Computed values

AlAu<sub>3</sub>Sr<sub>2</sub>Zn<sub>4</sub> (P-4m2) by r2SCAN meta-GGA => ε<sub>1</sub> at 633 nm -14, imaginary part of the dielectric constant at a wavelength of 633 nm 17
Al<sub>3</sub>La<sub>2</sub>Ni<sub>7</sub> (P2/m) by r2SCAN meta-GGA => ε<sub>1</sub> at 633 nm -6.8, imaginary part of the dielectric constant at a wavelength of 633 nm 17
AuPbSb (P6<sub>3</sub>mc) by r²SCAN+rVV10 => ε<sub>1</sub> at 633 nm -5.9, imaginary part of the dielectric constant at a wavelength of 633 nm 32
Mo<sub>3</sub>Zr (P4/mmm) by r2SCAN meta-GGA => ε<sub>1</sub> at 633 nm -5.9, imaginary part of the dielectric constant at a wavelength of 633 nm 26
Ca<sub>2</sub>Zn<sub>3</sub> (Immm) by r2SCAN meta-GGA => ε<sub>1</sub> at 633 nm -14, imaginary part of the dielectric constant at a wavelength of 633 nm 13
C<sub>5</sub>TaTi<sub>4</sub> (I4/m) by r2SCAN meta-GGA => ε<sub>1</sub> at 633 nm 12, imaginary part of the dielectric constant at a wavelength of 633 nm 16
AsPRu<sub>2</sub>Sr (I4mm) by r2SCAN meta-GGA => ε<sub>1</sub> at 633 nm 5.3, imaginary part of the dielectric constant at a wavelength of 633 nm 13
AuBa<sub>4</sub>I<sub>2</sub>Ir (P2/m) by r²SCAN+rVV10 => ε<sub>1</sub> at 633 nm 5.0, imaginary part of the dielectric constant at a wavelength of 633 nm 3.7